Compound, Symmetry, Method, Result
Mg2SnPCl3, P4/mmm, DFT (LDA), unit cell volume (7 atoms) 153.0 Å³
In4Se5S, Pm, DFT-PBEsol, cell volume 262.2 Å³; number of atoms in the cell 10
AgP2, C2/c, DFT (r2SCAN), unit cell volume (Z = 8) 477.8 Å³
shandite-type Ni3Sn2S2, R-3m, r2SCAN+rVV10, "volume of the conventional unit cell (hexagonal axes, Z = 3) 336.2 Å³; volume per atom 16.01 Å³"
GeTeS, P-1, r2SCAN+rVV10, volume of the conventional unit cell (Z = 8) 702.2 Å³
Pb2Si2CGe3, Cmm2, PET-MAD-S 1.6 (machine-learned potential), unit cell volume (32 atoms) 729.5 Å³; volume per atom 22.80 Å³
Li3Ce3MnSe8, R-3m, DFT (r2SCAN), volume of the unit cell (hexagonal axes) 1130 Å³; number of formula units Z 3
Li5Sr2Ni2N4, I4/mmm, DFT-PBE, unit cell volume (26 atoms) 413.7 Å³
Y4B3, P-3m1, DFT (r2SCAN), unit cell volume (Z = 2) 268.9 Å³; volume per atom 19.21 Å³
BiHgF5, C2/c, DFT (r2SCAN), conventional cell volume 413.0 Å³; number of formula units Z 4
V3Cu2N, P4132, DFT (r2SCAN), conventional cell volume 266.2 Å³; number of formula units Z 4
Sr2GeS4, P21/m, hybrid DFT (HSE06), unit-cell volume (14 atoms) 356.7 Å³; volume per atom 25.48 Å³
Au2O3, Fdd2, SevenNet-0 (machine-learned potential), unit cell volume 568.1 Å³; number of atoms in the cell 40
Ba2CaMgN8, C2, PET-OMat-S (machine-learned potential), cell volume V 397.7 Å³; number of formula units Z 2
La2Ni4Sb2CN, C2/m, MACE-MPA-0 (machine-learned potential), volume of the conventional unit cell (Z = 2) 333.8 Å³
Ta3SiGe4, P-43m, MACE-MPA-0 (machine-learned potential), volume of the unit cell (Z = 1) 188.6 Å³; volume per atom 23.57 Å³